{"formula": "substitutional Zr on the Ti site at the C49-TiSi2(021)/Si(110) interface", "case": "1.19×10¹⁴ atoms/cm²", "xc": "DFT-HSE06", "remark": "an idealized interface; the same calculation in r2SCAN failed its lab check", "dopant-induced shift of the electron Schottky barrier [eV]": -0.04}
{"formula": "F in an interstitial site at the interface between PtSi(110) and the Si0.5Ge0.5(111) substrate", "case": "0.63×10¹⁴ atoms/cm²", "xc": "DFT-r2SCAN", "remark": "another sort of site lies lower; the Fermi level reaches a band edge; an idealized interface; this method failed its lab check", "dopant-induced shift of the electron Schottky barrier [eV]": -0.02}
{"formula": "antimony replacing silicon at the interface between WSi2(110) and Si(001)", "case": "0.56×10¹⁴ atoms/cm²", "xc": "DFT-r2SCAN", "remark": "a nearly equal site gives another shift; an idealized interface; this method failed its lab check", "dopant-induced shift of the electron Schottky barrier [eV]": -0.06}
{"formula": "Pt/GaAs junction, Pt(001) on GaAs(001), with Si_Ga at the interface", "case": "1.56×10¹⁴ atoms/cm²", "xc": "DFT-HSE06", "remark": "a coarse k-mesh; a lone dopant may differ; an idealized interface; the same calculation in r2SCAN failed its lab check on Si and Ge", "dopant-induced shift of the electron Schottky barrier [eV]": -0.06}
{"formula": "Al segregated on the Si site at the C49-TiSi2(021)/Si(110) contact interface", "case": "1.19×10¹⁴ atoms/cm²", "xc": "DFT-r2SCAN", "remark": "an idealized interface; this method failed its lab check", "dopant-induced shift of the electron Schottky barrier [eV]": 0.11}